Calculated properties

HSE06 + SOC predicts that electrons in the conduction band of hexagonal Zr₂N₂Se (P6₃/mmc, no. 194) has a largest ratio of power factor to scattering time at 300 K of 5.8 ×10¹⁰ W/(m K² s), a largest ratio of power factor to scattering time at 600 K of 15 ×10¹⁰ W/(m K² s) and a largest ratio of power factor to scattering time at 900 K of 28 ×10¹⁰ W/(m K² s).

r2SCAN + SOC predicts that holes in the valence band of monoclinic TaCl₄ (C2/m, no. 12) (remark: The undoped crystal's own electrons and holes change the coefficient by 10 μV/K or more up to 10¹⁹ per cm³ at 900 K, and the second set's often at heavier doping and lower temperature too. Those values, of which some even have their sign reversed, hang on the gap, and on giving electrons and holes the same relaxation time. r2SCAN usually makes a gap too narrow. HSE06 gives these bands a gap of 2.09 eV; The holes are so heavy that they may hop rather than move in bands, which the calculation assumes) has a largest ratio of power factor to scattering time at 300 K of 0.93 ×10¹⁰ W/(m K² s), a largest ratio of power factor to scattering time at 600 K of 0.48 ×10¹⁰ W/(m K² s) and a largest ratio of power factor to scattering time at 900 K of 0.32 ×10¹⁰ W/(m K² s).

r2SCAN + SOC predicts that holes in CaGeSe2 (Pm) (remark: The undoped crystal's own electrons and holes change the coefficient by 10 μV/K or more up to 10¹⁸ per cm³ at 900 K, and the second set's often at heavier doping and lower temperature too. Those values hang on the gap, and on giving electrons and holes the same relaxation time. r2SCAN usually makes a gap too narrow. HSE06 gives these bands a gap of 1.05 eV) has a maximum S²σ/τ at 300 K for abs(S) ≥ 100 μV/K of 8.6 ×10¹⁰ W/(m K² s) and a maximum S²σ/τ at 600 K for abs(S) ≥ 100 μV/K of 27 ×10¹⁰ W/(m K² s).

HSE06 + SOC gives holes in the valence band of monoclinic Ag₂HgSiSeS₃ (Cm, no. 8) a largest ratio of power factor to scattering time at 300 K of 10 ×10¹⁰ W/(m K² s), a largest ratio of power factor to scattering time at 600 K of 23 ×10¹⁰ W/(m K² s) and a largest ratio of power factor to scattering time at 900 K of 36 ×10¹⁰ W/(m K² s).

r2SCAN + SOC gives holes in the valence band of orthorhombic LiCaN (Pnma, no. 62) a largest ratio of power factor to scattering time at 300 K of 17 ×10¹⁰ W/(m K² s), a largest ratio of power factor to scattering time at 600 K of 33 ×10¹⁰ W/(m K² s) and a largest ratio of power factor to scattering time at 900 K of 35 ×10¹⁰ W/(m K² s).

HSE06 + SOC gives holes in the valence band of tetragonal ZnGa₂SiAs₄ (I-42m, no. 121) a largest ratio of power factor to scattering time at 300 K of 8.1 ×10¹⁰ W/(m K² s), a largest ratio of power factor to scattering time at 600 K of 30 ×10¹⁰ W/(m K² s) and a largest ratio of power factor to scattering time at 900 K of 59 ×10¹⁰ W/(m K² s).

HSE06 + SOC predicts that electrons in the conduction band of rhombohedral AuSiP (R3m, no. 160) has a maximum S²σ/τ at 300 K for abs(S) ≥ 100 μV/K of 9.4 ×10¹⁰ W/(m K² s).

HSE06 + SOC gives electrons in ZnH4C4O4 (C2/c) a largest ratio of power factor to scattering time at 300 K of 15 ×10¹⁰ W/(m K² s), a largest ratio of power factor to scattering time at 600 K of 25 ×10¹⁰ W/(m K² s) and a largest ratio of power factor to scattering time at 900 K of 30 ×10¹⁰ W/(m K² s).

HSE06 + SOC gives holes in the valence band of trigonal CaCu₂S₂ (P-3m1, no. 164) a largest ratio of power factor to scattering time at 300 K of 14 ×10¹⁰ W/(m K² s), a largest ratio of power factor to scattering time at 600 K of 38 ×10¹⁰ W/(m K² s) and a largest ratio of power factor to scattering time at 900 K of 66 ×10¹⁰ W/(m K² s).

HSE06 + SOC gives electrons in the conduction band of tetragonal Tl₂HgSnTe₄ (I-42m, no. 121) a largest ratio of power factor to scattering time at 300 K of 8.6 ×10¹⁰ W/(m K² s), a largest ratio of power factor to scattering time at 600 K of 26 ×10¹⁰ W/(m K² s) and a largest ratio of power factor to scattering time at 900 K of 46 ×10¹⁰ W/(m K² s).

HSE06 + SOC predicts that holes in the valence band of antiperovskite Sr₃PbO (Pm-3m, no. 221) has a maximum S²σ/τ at 900 K for abs(S) ≥ 100 μV/K of 15 ×10¹⁰ W/(m K² s).

r2SCAN + SOC gives electrons in Bi3O4F (R-3m) a largest ratio of power factor to scattering time at 300 K of 34 ×10¹⁰ W/(m K² s), a largest ratio of power factor to scattering time at 600 K of 62 ×10¹⁰ W/(m K² s) and a largest ratio of power factor to scattering time at 900 K of 76 ×10¹⁰ W/(m K² s).

r2SCAN + SOC gives holes in the valence band of monoclinic Al(TeO₃)F (P2₁/c, no. 14) a largest ratio of power factor to scattering time at 300 K of 11 ×10¹⁰ W/(m K² s), a largest ratio of power factor to scattering time at 600 K of 25 ×10¹⁰ W/(m K² s) and a largest ratio of power factor to scattering time at 900 K of 33 ×10¹⁰ W/(m K² s).

HSE06 + SOC gives holes in Zn3P2S8 (P-4n2) a maximum S²σ/τ at 300 K for abs(S) ≥ 100 μV/K of 4.1 ×10¹⁰ W/(m K² s).

r2SCAN + SOC gives holes in BaGeS2 (P21/c) a largest ratio of power factor to scattering time at 300 K of 5.2 ×10¹⁰ W/(m K² s), a largest ratio of power factor to scattering time at 600 K of 10 ×10¹⁰ W/(m K² s) and a largest ratio of power factor to scattering time at 900 K of 13 ×10¹⁰ W/(m K² s).

r2SCAN + SOC gives electrons in the conduction band of rhombohedral Y₃Ag₃TiS₈ (R-3m, no. 166) (remark: The undoped crystal's own electrons and holes change the coefficient by 10 μV/K or more up to 10¹⁸ per cm³ at 600 K and up to 10¹⁹ at 900 K, and the second set's often at heavier doping and lower temperature too. Those values, of which some even have their sign reversed, hang on the gap, and on giving electrons and holes the same relaxation time. r2SCAN usually makes a gap too narrow. HSE06 gives these bands a gap of 1.70 eV) a largest ratio of power factor to scattering time at 300 K of 20 ×10¹⁰ W/(m K² s), a largest ratio of power factor to scattering time at 600 K of 24 ×10¹⁰ W/(m K² s) and a largest ratio of power factor to scattering time at 900 K of 23 ×10¹⁰ W/(m K² s).

r2SCAN + SOC gives holes in the valence band of rhombohedral ordered Hg₀.₅Cd₀.₅Te₀.₅S₀.₅ (R3m, no. 160) (remark: The undoped crystal's own electrons and holes change the coefficient by 10 μV/K or more up to 10¹⁹ per cm³ at 300 K, up to 10¹⁹ at 600 K and up to 10²⁰ at 900 K, and the second set's often at heavier doping and lower temperature too. Those values, of which some even have their sign reversed, hang on the gap, and on giving electrons and holes the same relaxation time. r2SCAN can close a real gap. HSE06 gives these bands a gap of 0.04 eV) a maximum S²σ/τ at 900 K for abs(S) ≥ 100 μV/K of 14 ×10¹⁰ W/(m K² s).

HSE06 + SOC gives electrons in the conduction band of chalcopyrite AgAlS₂ a largest ratio of power factor to scattering time at 300 K of 2.0 ×10¹⁰ W/(m K² s), a largest ratio of power factor to scattering time at 600 K of 5.5 ×10¹⁰ W/(m K² s) and a largest ratio of power factor to scattering time at 900 K of 9.9 ×10¹⁰ W/(m K² s).

HSE06 + SOC predicts that holes in the valence band of triclinic C₁₆H₂₀FeN₁₄S₂ (P-1, no. 2) (remark: The holes are so heavy that they may hop rather than move in bands, which the calculation assumes) has a largest ratio of power factor to scattering time at 300 K of 0.26 ×10¹⁰ W/(m K² s), a largest ratio of power factor to scattering time at 600 K of 0.20 ×10¹⁰ W/(m K² s) and a largest ratio of power factor to scattering time at 900 K of 0.16 ×10¹⁰ W/(m K² s).

HSE06 + SOC predicts that electrons in Zn8TeSe7 (F-43m) has a largest ratio of power factor to scattering time at 300 K of 1.5 ×10¹⁰ W/(m K² s), a largest ratio of power factor to scattering time at 600 K of 4.1 ×10¹⁰ W/(m K² s) and a largest ratio of power factor to scattering time at 900 K of 7.3 ×10¹⁰ W/(m K² s).

r2SCAN + SOC gives holes in the valence band of cubic ZrO₂ (Fm-3m, no. 225) a largest ratio of power factor to scattering time at 300 K of 28 ×10¹⁰ W/(m K² s), a largest ratio of power factor to scattering time at 600 K of 81 ×10¹⁰ W/(m K² s) and a largest ratio of power factor to scattering time at 900 K of 140 ×10¹⁰ W/(m K² s).

r2SCAN + SOC gives electrons in the conduction band of monoclinic Ga₂TeSe₂ (Cc, no. 9) a largest ratio of power factor to scattering time at 300 K of 17 ×10¹⁰ W/(m K² s), a largest ratio of power factor to scattering time at 600 K of 44 ×10¹⁰ W/(m K² s) and a largest ratio of power factor to scattering time at 900 K of 68 ×10¹⁰ W/(m K² s).

HSE06 + SOC predicts that electrons in the conduction band of cubic Rb₂KInF₆ has a largest ratio of power factor to scattering time at 300 K of 3.1 ×10¹⁰ W/(m K² s), a largest ratio of power factor to scattering time at 600 K of 8.5 ×10¹⁰ W/(m K² s) and a largest ratio of power factor to scattering time at 900 K of 15 ×10¹⁰ W/(m K² s).

r2SCAN + SOC gives electrons in the conduction band of monoclinic Ag₃SnP₇ (P2₁/m, no. 11) (remark: The undoped crystal's own electrons and holes change the coefficient by 10 μV/K or more up to 10¹⁹ per cm³ at 900 K, and the second set's often at heavier doping and lower temperature too. Those values hang on the gap, and on giving electrons and holes the same relaxation time. r2SCAN usually makes a gap too narrow. HSE06 gives these bands a gap of 1.09 eV) a maximum S²σ/τ at 300 K for abs(S) ≥ 100 μV/K of 7.6 ×10¹⁰ W/(m K² s).

r2SCAN + SOC gives holes in AgScMo2O8 (P-3m1) (remark: The holes are so heavy that they may hop rather than move in bands, which the calculation assumes) a largest ratio of power factor to scattering time at 300 K of 2.3 ×10¹⁰ W/(m K² s), a largest ratio of power factor to scattering time at 600 K of 1.7 ×10¹⁰ W/(m K² s) and a largest ratio of power factor to scattering time at 900 K of 1.3 ×10¹⁰ W/(m K² s).

r2SCAN + SOC predicts that electrons in the conduction band of trigonal LaMgAuP₂ (P3m1, no. 156) (remark: The undoped crystal's own electrons and holes change the coefficient by 10 μV/K or more up to 10¹⁸ per cm³ at 600 K and up to 10¹⁹ at 900 K, and the second set's often at heavier doping and lower temperature too. Those values hang on the gap, and on giving electrons and holes the same relaxation time. r2SCAN usually makes a gap too narrow. HSE06 gives these bands a gap of 0.81 eV) has a largest ratio of power factor to scattering time at 300 K of 15 ×10¹⁰ W/(m K² s), a largest ratio of power factor to scattering time at 600 K of 35 ×10¹⁰ W/(m K² s) and a largest ratio of power factor to scattering time at 900 K of 59 ×10¹⁰ W/(m K² s).

r2SCAN + SOC predicts that holes in the valence band of monoclinic ordered In₁.₇₅Ga₀.₂₅O₃ (C2/c, no. 15) (remark: The holes are so heavy that they may hop rather than move in bands, which the calculation assumes) has a largest ratio of power factor to scattering time at 300 K of 13 ×10¹⁰ W/(m K² s), a largest ratio of power factor to scattering time at 600 K of 16 ×10¹⁰ W/(m K² s) and a largest ratio of power factor to scattering time at 900 K of 16 ×10¹⁰ W/(m K² s).

r2SCAN + SOC predicts that electrons in the conduction band of monoclinic Sr₂ScNbO₆ (C2/m, no. 12) has a maximum S²σ/τ at 300 K for abs(S) ≥ 100 μV/K of 24 ×10¹⁰ W/(m K² s).

HSE06 + SOC predicts that electrons in the conduction band of orthorhombic Ba₂OBr₂ (Ibam, no. 72) has a largest ratio of power factor to scattering time at 300 K of 3.8 ×10¹⁰ W/(m K² s), a largest ratio of power factor to scattering time at 600 K of 13 ×10¹⁰ W/(m K² s) and a largest ratio of power factor to scattering time at 900 K of 24 ×10¹⁰ W/(m K² s).

HSE06 + SOC gives holes in the valence band of rhombohedral CdSe (R3m, no. 160) a largest ratio of power factor to scattering time at 300 K of 5.9 ×10¹⁰ W/(m K² s), a largest ratio of power factor to scattering time at 600 K of 16 ×10¹⁰ W/(m K² s) and a largest ratio of power factor to scattering time at 900 K of 30 ×10¹⁰ W/(m K² s).

r2SCAN + SOC gives holes in Y6NiBr10 (P-1) (remark: The undoped crystal's own electrons and holes change the coefficient by 10 μV/K or more up to 10¹⁹ per cm³ at 600 K and up to 10²⁰ at 900 K, and the second set's often at heavier doping and lower temperature too. Those values, of which some even have their sign reversed, hang on the gap, and on giving electrons and holes the same relaxation time. r2SCAN usually makes a gap too narrow. HSE06 gives these bands a gap of 0.86 eV) a largest ratio of power factor to scattering time at 300 K of 7.9 ×10¹⁰ W/(m K² s), a largest ratio of power factor to scattering time at 600 K of 11 ×10¹⁰ W/(m K² s) and a largest ratio of power factor to scattering time at 900 K of 11 ×10¹⁰ W/(m K² s).

r2SCAN + SOC predicts that holes in Na2CdSn (P63/mmc) (remark: The undoped crystal's own electrons and holes change the coefficient by 10 μV/K or more up to 10²⁰ per cm³ at 300 K, up to 10²⁰ at 600 K and up to 10²⁰ at 900 K, and the second set's often at heavier doping and lower temperature too. Those values, of which some even have their sign reversed, hang on the overlap, and on giving electrons and holes the same relaxation time. r2SCAN can close a real gap) has a largest ratio of power factor to scattering time at 300 K of 7.4 ×10¹⁰ W/(m K² s), a largest ratio of power factor to scattering time at 600 K of 20 ×10¹⁰ W/(m K² s) and a largest ratio of power factor to scattering time at 900 K of 34 ×10¹⁰ W/(m K² s).